We ran r2SCAN meta-GGA on α-aluminum orthoarsenate and found that its hole effective mass in the Fröhlich model is 8.4 m_0 and its me* (Fröhlich model) is 0.51 m_0. We ran r2SCAN meta-GGA on orthorhombic BaGa₂Se₄ (Cccm) and found that its hole effective mass in the Fröhlich model is 1.1 m_0 and its me* (Fröhlich model) is 0.37 m_0. When orthorhombic Cd₂SiAs₄ (Pnma) is calculated with r2SCAN meta-GGA, the hole effective mass in the Fröhlich model is 0.44 m_0 and the me* (Fröhlich model) is 0.33 m_0.